Computed values

monoclinic Ni4SiGe3 (No. 6) | PBE | unit-cell volume 106.9 Å³ | number of atoms in the cell 8
cubic ScPtP (No. 216) | sX-LDA | unit-cell volume (12 atoms) 210.3 Å³
CsCl-type ruthenium monosilicide | PET-OMat-S (machine-learned potential) | unit-cell volume (Z = 1) 25.31 Å³
orthorhombic Ba2ZrTiO6 (No. 38) | MACE-MPA-0 (machine-learned potential) | unit-cell volume (20 atoms) 292.2 Å³
monoclinic Al5In3N8 (No. 8) | PET-OMat-S (machine-learned potential) | unit-cell volume (32 atoms) 398.4 Å³
hexagonal GdZnIn (No. 194) | r2SCAN | unit-cell volume 137.5 Å³ | number of formula units Z 2
tetragonal BeCdZn2S4 (No. 121) | r2SCAN | unit-cell volume 309.1 Å³ | number of formula units Z 2
RbBaAs (F-43m) | PBEsol | unit-cell volume (12 atoms) 484.0 Å³ | volume per atom 40.33 Å³
cubic AgGe3Te4 (No. 221) | r²SCAN+rVV10 | unit-cell volume (8 atoms) 205.4 Å³ | volume per atom 25.67 Å³
rhombohedral bismuth ferrite | CHGNet 0.3.0 (machine-learned potential) | unit-cell volume (hexagonal axes) 385.1 Å³ | number of atoms in the cell 30 | volume per atom 12.84 Å³
InSb (indium antimonide) | LAK | unit-cell volume (Z = 4) 301.5 Å³ | volume per atom 37.69 Å³
orthorhombic RbLuSb2O7 (No. 74) | r2SCAN | unit-cell volume (Z = 4) 584.8 Å³
monoclinic CsRb2AsBr6 (No. 14) | r²SCAN+rVV10 | unit-cell volume (Z = 2) 749.6 Å³
cubic Li3AgBr4 (No. 221) | r²SCAN+D3(BJ) | unit-cell volume (8 atoms) 171.7 Å³
cubic LiNbIrAl (No. 216) | r2SCAN | unit-cell volume (16 atoms) 231.4 Å³
Pd3PtSi2 (I-42d) | MACE-MPA-0 (machine-learned potential) | unit-cell volume 375.9 Å³ | number of atoms in the cell 24
tetragonal YZrIr2Al (No. 119) | BEEF-vdW | unit-cell volume 202.0 Å³ | number of formula units Z 2
monoclinic Ca3CoMnO6 (No. 15) | r²SCAN+U | unit-cell volume 506.9 Å³ | number of formula units Z 4 | volume per atom 11.52 Å³
rhombohedral SnP3 (tin triphosphide) (No. 166) | PET-OMat-S (machine-learned potential) | unit-cell volume (hexagonal axes, Z = 6) 514.8 Å³
TaIrAl (I4mm) | HSE06 | unit-cell volume (6 atoms) 90.76 Å³
chalcopyrite zinc tin phosphide | r²SCAN+rVV10 | unit-cell volume 357.8 Å³ | number of formula units Z 4
monoclinic CsNaV2O6 (No. 15) | r2SCAN | unit-cell volume 668.4 Å³ | number of atoms in the cell 40 | volume per atom 16.71 Å³
trigonal VZr2Se6 (No. 164) | rev-vdW-DF2 | unit-cell volume (Z = 1) 209.2 Å³
SiO2 (Ima2) | PET-OMat-S (machine-learned potential) | unit-cell volume 442.0 Å³ | number of atoms in the cell 24 | volume per atom 18.42 Å³